Boltzmann equation in PET-MAD, on a structure that the potential relaxed and DFT didn't predicts that SnBeK2Te4 [C2/c] (temperature: 300) has a relative coherence contribution to the lattice thermal conductivity at 300 K (BTE, machine-learned potential) of 48.10 %, a relative contribution of four-phonon processes to the scattering of heat-carrying modes at 300 K, from the Boltzmann transport equation with a machine-learned potential of 15.3 %, a mean free path above which phonons carry half of the heat at 300 K (Boltzmann transport, machine-learned potential) of 14.1 nm, a 300 K lattice thermal conductivity (LTC) along a from the Peierls–Boltzmann equation using a machine-learned potential of 0.31 W m-1 K-1, a lattice contribution to the thermal conductivity along b at 300 K (Boltzmann transport, ML interatomic potential) of 0.30 W m-1 K-1 and a lattice thermal conductivity along [001] at 300 K obtained by solving the BTE with MLIP force constants of 0.19 W m-1 K-1.
Boltzmann equation in PET-MAD, on a structure that the potential relaxed and DFT didn't predicts that AlMgAsSe [Pmm2] (temperature: 300) has a relative coherence contribution to the lattice thermal conductivity at 300 K (BTE, machine-learned potential) of 1.47 %, a relative contribution of four-phonon processes to the scattering of heat-carrying modes at 300 K, from the Boltzmann transport equation with a machine-learned potential of 12.7 %, a mean free path above which phonons carry half of the heat at 300 K (Boltzmann transport, machine-learned potential) of 103.8 nm, a 300 K lattice thermal conductivity (LTC) along a from the Peierls–Boltzmann equation using a machine-learned potential of 23.20 W m-1 K-1, a lattice contribution to the thermal conductivity along b at 300 K (Boltzmann transport, ML interatomic potential) of 12.11 W m-1 K-1 and a lattice thermal conductivity along [001] at 300 K obtained by solving the BTE with MLIP force constants of 14.26 W m-1 K-1.